Simulation summary

When LiBeSb in P4/nmm, no. 129 is calculated with DFT (LDA) (remark: doubtful), the lowest optical phonon at the zone centre (negative if imaginary) is 25.16 cm⁻¹, the mean electronic relative permittivity is 11.52 and the long-wavelength refractive index (mean over directions) is 3.395.
We ran r²SCAN+rVV10 on AgAuI2 in C2/m, no. 12 and found that its density is 7.10 g/cm³ and its cohesive energy is 2.60 eV/atom.
When YScGaN3 in P3m1, no. 156 is calculated with DFT-PBEsol, the volume is 12 Å³ per atom.
We ran r²SCAN+U with independent particles and HSE06's gap, where absorption reaches 1 per μm on vanadium trioxide in P2_1/m, no. 11 (gap: HSE06, wavelength: 589, thickness: 500) (remark: by direct transitions alone, 0.51 eV above the indirect gap) and found that its photon energy at which absorption reaches 1 per μm is 2.10 eV.